First-principles data

We ran r2SCAN on LaGa2Sn (P4/mmm) and found that its plasma frequency is 6.57 eV, its rms Fermi velocity is 8.44 ×10⁵ m/s, its resistivity times mean free path is 10.4 ×10⁻¹⁶ Ω m², its lowest plasma frequency is 6.46 eV, its highest plasma frequency is 6.78 eV and its resistivity times mean free path along best axis is 9.72 ×10⁻¹⁶ Ω m².

When WMoCo (Fddd) is calculated with r2SCAN, the plasma frequency is 2.68 eV, the rms Fermi velocity is 2.36 ×10⁵ m/s, the resistivity times mean free path is 17.2 ×10⁻¹⁶ Ω m², the lowest plasma frequency is 2.42 eV, the highest plasma frequency is 3.13 eV and the resistivity times mean free path along best axis is 12.9 ×10⁻¹⁶ Ω m².

When La3Ir2Zn (Pnma) is calculated with r2SCAN, the plasma frequency is 1.95 eV, the rms Fermi velocity is 2.15 ×10⁵ m/s, the resistivity times mean free path is 30.2 ×10⁻¹⁶ Ω m², the lowest plasma frequency is 1.86 eV, the highest plasma frequency is 2.03 eV and the resistivity times mean free path along best axis is 26.4 ×10⁻¹⁶ Ω m².

We ran r2SCAN on Mg2Au3Sn (P4/mmm) and found that its plasma frequency is 6.01 eV, its rms Fermi velocity is 10.7 ×10⁵ m/s, its resistivity times mean free path is 15.5 ×10⁻¹⁶ Ω m², its lowest plasma frequency is 5.24 eV, its highest plasma frequency is 6.35 eV and its resistivity times mean free path along best axis is 14.2 ×10⁻¹⁶ Ω m².

When Mn3Sn2 (R-3m) is calculated with r2SCAN, the plasma frequency is 1.84 eV, the rms Fermi velocity is 1.93 ×10⁵ m/s, the resistivity times mean free path is 30.8 ×10⁻¹⁶ Ω m², the lowest plasma frequency is 1.79 eV, the highest plasma frequency is 1.86 eV and the resistivity times mean free path along best axis is 29.7 ×10⁻¹⁶ Ω m².

We ran r2SCAN on TiPd4Zn2Ga (P4/mmm) and found that its plasma frequency is 4.91 eV, its rms Fermi velocity is 5.42 ×10⁵ m/s, its resistivity times mean free path is 11.7 ×10⁻¹⁶ Ω m², its lowest plasma frequency is 3.50 eV, its highest plasma frequency is 5.48 eV and its resistivity times mean free path along best axis is 9.52 ×10⁻¹⁶ Ω m².

When Ca2Rh3Al9 (Cmcm) is calculated with r2SCAN, the plasma frequency is 3.36 eV, the rms Fermi velocity is 4.55 ×10⁵ m/s, the resistivity times mean free path is 21.2 ×10⁻¹⁶ Ω m², the lowest plasma frequency is 2.37 eV, the highest plasma frequency is 3.83 eV and the resistivity times mean free path along best axis is 17.7 ×10⁻¹⁶ Ω m².

When CaIrZnIn (Cmc21) is calculated with r2SCAN, the plasma frequency is 4.21 eV, the rms Fermi velocity is 5.08 ×10⁵ m/s, the resistivity times mean free path is 16.0 ×10⁻¹⁶ Ω m², the lowest plasma frequency is 2.07 eV, the highest plasma frequency is 5.03 eV and the resistivity times mean free path along best axis is 10.8 ×10⁻¹⁶ Ω m².

When LaIr (Pnma) is calculated with r2SCAN, the plasma frequency is 2.36 eV, the rms Fermi velocity is 4.14 ×10⁵ m/s, the resistivity times mean free path is 39.9 ×10⁻¹⁶ Ω m², the lowest plasma frequency is 1.89 eV, the highest plasma frequency is 3.03 eV and the resistivity times mean free path along best axis is 25.6 ×10⁻¹⁶ Ω m².

We ran r2SCAN on Sc4Bi2N (I4/mmm) and found that its plasma frequency is 2.74 eV, its rms Fermi velocity is 3.14 ×10⁵ m/s, its resistivity times mean free path is 22.7 ×10⁻¹⁶ Ω m², its lowest plasma frequency is 2.09 eV, its highest plasma frequency is 3.01 eV and its resistivity times mean free path along best axis is 19.4 ×10⁻¹⁶ Ω m².

We ran r2SCAN on La2Zn4In3Ga (P-4m2) and found that its plasma frequency is 4.67 eV, its rms Fermi velocity is 7.83 ×10⁵ m/s, its resistivity times mean free path is 18.3 ×10⁻¹⁶ Ω m², its lowest plasma frequency is 4.03 eV, its highest plasma frequency is 4.96 eV and its resistivity times mean free path along best axis is 16.7 ×10⁻¹⁶ Ω m².

We ran r2SCAN on TiVPtZn (F-43m) and found that its plasma frequency is 0.37 eV, its rms Fermi velocity is 1.96 ×10⁵ m/s, its resistivity times mean free path is 785 ×10⁻¹⁶ Ω m² and its spin polarisation of current is 100 %.

When Ta6Nb3Te2S3 (P21/m) is calculated with r2SCAN, the plasma frequency is 1.89 eV, the rms Fermi velocity is 2.41 ×10⁵ m/s, the resistivity times mean free path is 36.0 ×10⁻¹⁶ Ω m², the lowest plasma frequency is 1.51 eV, the highest plasma frequency is 2.23 eV and the resistivity times mean free path along best axis is 26.0 ×10⁻¹⁶ Ω m².

We ran r2SCAN on SrZnP (Pnma) and found that its plasma frequency is 2.28 eV, its rms Fermi velocity is 3.55 ×10⁵ m/s, its resistivity times mean free path is 36.1 ×10⁻¹⁶ Ω m², its lowest plasma frequency is 1.26 eV, its highest plasma frequency is 2.85 eV and its resistivity times mean free path along best axis is 22.7 ×10⁻¹⁶ Ω m².

We ran r2SCAN on CaIr6Si4 (P-6m2) and found that its plasma frequency is 3.40 eV, its rms Fermi velocity is 4.86 ×10⁵ m/s, its resistivity times mean free path is 21.9 ×10⁻¹⁶ Ω m², its lowest plasma frequency is 3.33 eV, its highest plasma frequency is 3.55 eV and its resistivity times mean free path along best axis is 20.4 ×10⁻¹⁶ Ω m².

We ran r2SCAN on Ba2ReO3N (Cmcm) and found that its plasma frequency is 2.78 eV, its rms Fermi velocity is 3.87 ×10⁵ m/s, its resistivity times mean free path is 30.8 ×10⁻¹⁶ Ω m², its lowest plasma frequency is 0.76 eV, its highest plasma frequency is 4.21 eV and its resistivity times mean free path along best axis is 15.8 ×10⁻¹⁶ Ω m².